DFT results

Crystal; Space group; Case; Theory; Remark; Result; experimental value
ScVO4; P2/c; at 300 K; r2SCAN meta-GGA; -; "lattice thermal conductivity along the a axis within a single 100 nm grain 3.2 W/m·K; lattice contribution to the thermal conductivity along b within one grain of size 100 nm 1.9 W/m·K; lattice thermal conductivity along the c axis within a single 100 nm grain 3.8 W/m·K"; -
LaRu4P12; Im-3; -; rev-vdW-DF2; -; lattice constant a 8.094 angstrom; a = 8.056 Å (filled skutterudite)
Fe2Pt5Ni; I4/mmm, No. 139; -; DFT (PBEsol); -; "density of electronic states g(E) within roughly 0.2 eV on either side of the Fermi level 1.054 states/eV per atom; near-E_F spin polarization -51.93 %; maximum site-projected spin moment 3.183 Bohr magnetons"; -
amorphous Si0.62Ba0.33Sr0.05O0.9N0.48; -; -; r2SCAN meta-GGA; a learned potential made the glass; ε(0) 9.852; -
Sn2GeC9; P3m1; -; DFT (PBEsol); -; volume 9.5 Å³ per atom; -
La2YIn3; P4/mmm; -; r2SCAN meta-GGA; -; "plasma energy 3.15 eV; √⟨v_F²⟩ 4.85 ×10⁵ m/s; product of resistivity and mean free path 28.8 ×10⁻¹⁶ Ω m²; smallest intraband plasma frequency 2.50 eV; Drude plasma energy (maximum over directions) 3.43 eV; figure of merit ρλ along the optimal transport axis 23.9 ×10⁻¹⁶ Ω m²"; -
UKRbS4; Cmcm, No. 63; -; r2SCAN+rVV10; -; "theoretical minimum direct band gap 0.64 eV; bandgap calculated with spin–orbit coupling (SOC) 0.29 eV"; -
Y2TeS2; Immm, No. 71; -; HSE06 hybrid DFT; -; formation energy -2.12 eV per atom; -